Calculated properties

| formula | space group | theory | result |
|---|---|---|---|
| monoclinic CdPdH2F8 | C2/m | r2SCAN+rVV10 | avg. Bader vol. (Cd) 15.2 Å^3; avg. Bader vol. (Pd) 10.4 Å^3; avg. Bader vol. (H) 0.8 Å^3; avg. Bader vol. (F) 14.5 Å^3 |
| orthorhombic Ba5Ca7 | Pmm2 | r2SCAN meta-GGA | avg. Bader vol. (Ba) 50.1 Å^3; avg. Bader vol. (Ca) 53.7 Å^3 |
| rhombohedral Gd2H4Te | R-3m | r2SCAN meta-GGA | avg. Bader vol. (Gd) 16.5 Å^3; avg. Bader vol. (H) 8.4 Å^3; avg. Bader vol. (Te) 33.5 Å^3 |
| orthorhombic Lu2FeC4 | Ibam | r2SCAN meta-GGA | avg. Bader vol. (Lu) 12.8 Å^3; avg. Bader vol. (Fe) 10.9 Å^3; avg. Bader vol. (C) 11.9 Å^3 |
| tetragonal GdRu2Si2 | I4/mmm | r2SCAN meta-GGA | avg. Bader vol. (Gd) 16.6 Å^3; avg. Bader vol. (Ru) 19.4 Å^3; avg. Bader vol. (Si) 14.2 Å^3 |
| cubic FeC4PH12Br4 | F-43m | r2SCAN+rVV10 | avg. Bader vol. (Fe) 12.5 Å^3; avg. Bader vol. (C) 13.2 Å^3; avg. Bader vol. (P) 6.2 Å^3; avg. Bader vol. (H) 6.4 Å^3; avg. Bader vol. (Br) 39.5 Å^3 |
| monoclinic SrRuGa3 | C2/m | r2SCAN meta-GGA | avg. Bader vol. (Sr) 19.3 Å^3; avg. Bader vol. (Ru) 21.5 Å^3; avg. Bader vol. (Ga) 20.1 Å^3 |
| orthorhombic ZrGeF6 | Cmme | r2SCAN+rVV10 | avg. Bader vol. (Zr) 9.3 Å^3; avg. Bader vol. (Ge) 15.6 Å^3; avg. Bader vol. (F) 13.4 Å^3 |